{"formula": "PtAu2CrO6", "sg": "#3", "xc": "r2SCAN+U", "ΔHf [eV atom⁻¹]": -0.89}
{"formula": "In5GaAs6", "sg": "#157", "xc": "MS2", "remark": "doubtful: it includes the strain energy of another functional's geometry", "mixing enthalpy with respect to P63mc InAs and P63mc GaAs [meV per atom]": 4.965}
{"formula": "K4BaBr6", "sg": "#63", "xc": "r2SCAN+rVV10 and r2SCAN", "wavenumber ν̃ of the most intense IR line [cm⁻¹]": 128, "highest infrared intensity among the vibrational modes [km/mol]": 139, "total IR intensity [km/mol]": 808, "maximum polar LO phonon wavenumber [cm⁻¹]": 174}
{"formula": "Ge4Se3Te", "sg": "Pm", "case": "+1.6% uniaxial strain along [010], other dimensions held", "xc": "rSCAN", "remark": "doubtful", "electron band mass [mₑ]": 0.28}
{"formula": "KLiPa2S5", "sg": "#140", "xc": "r²SCAN", "theoretical bandgap [eV]": 0.11}
{"formula": "melt-quenched amorphous O63.64La18.18Si18.18", "case": "missing La atom, mean over sites, Fermi level at the valence band's top, against double hcp La", "xc": "r²SCAN", "remark": "the same calculation in HSE06 failed its lab check; a learned potential made the glass", "formation energy in charge state -1 [eV]": 12.18, "formation energy in charge state -2 [eV]": 13.81, "formation energy in charge state -3 [eV]": 14.72}
{"formula": "ordered CdS0.5Se0.5", "sg": "#141", "case": "ε_biax = +1.5% in the (001) plane", "xc": "PBEsol", "lowest zone-centre optic mode frequency (negative when imaginary) [cm⁻¹]": 41.11}
{"formula": "Fd-3m MgAl2O4(100) on F-43m GaP(100), fit 2", "xc": "r2SCAN+rVV10", "minimum distance across the interface d_min [Å]": 1.91, "interface dipole [eV]": 0.644}
{"formula": "GdCu8Cd3GaGe3Te4Se12", "sg": "#6", "xc": "r2SCAN+rVV10", "E_hull (compound itself excluded from the hull) [meV per atom]": 55, "cohesive energy [eV atom⁻¹]": 3.54}
{"formula": "NaInSnF6", "sg": "#102", "case": "119Sn Mössbauer spectroscopy", "xc": "r²SCAN", "Sn IS vs. CaSnO3 or SnO2 [mm/s]": 4.30, "nuclear quadrupole splitting of Sn [mm/s]": -0.51, "tin electric field gradient (Vzz) [×10²¹ V/m²]": 5.53, "asymmetry parameter of the electric field gradient at Sn": 0.89}
{"formula": "ordered inverse spinel zinc orthotitanate", "case": "electrons in the conduction band", "xc": "HSE06 with spin–orbit coupling", "highest power factor normalised by the relaxation time at 300 K [×10¹⁰ W/(m K² s)]": 4.9, "highest power factor normalised by the relaxation time at 600 K [×10¹⁰ W/(m K² s)]": 11, "highest power factor normalised by the relaxation time at 900 K [×10¹⁰ W/(m K² s)]": 16}
{"formula": "Sr3Zn8In3", "sg": "#71", "xc": "r²SCAN", "modulus of rigidity [GPa]": 27.4, "modulus of elasticity [GPa]": 69.5, "transverse contraction ratio": 0.27, "ρ_calc [g/cm^3]": 6.11, "hydrostatic bulk modulus [GPa]": 50.0, "universal elastic anisotropy (AU)": 0.85}
{"formula": "Ca4Al2(CO3)(OH)12·5H2O", "sg": "#1", "xc": "r2SCAN+rVV10 and r2SCAN", "remark": "signs depend on the cell's orientation", "e11 [C/m2]": 0.07, "e12 [C/m2]": -0.06, "e13 [C/m2]": -0.05, "e14 [C/m2]": 0.00, "e15 [C/m2]": -0.05, "e16 [C/m2]": -0.01}
{"formula": "GdTiO3Cl", "sg": "#12", "xc": "r²SCAN", "mean Gd spin magnetic moment including the spin polarization it induces [μ_B]": 7}
{"formula": "monolayer WS2 with an a-Be0.9Si0.1O1.1 overlayer", "xc": "r2SCAN with hybrid band edges", "remark": "a learned potential made the glass; this method failed its lab check", "conduction band offset (insulator minus the semiconductor) [eV]": 3.267, "valence band offset (barrier for holes from the semiconductor into the insulator) [eV]": 3.126}
{"formula": "Tl3NbS4", "sg": "#217", "xc": "r2SCAN+rVV10", "ΔHf [eV atom⁻¹]": -0.77}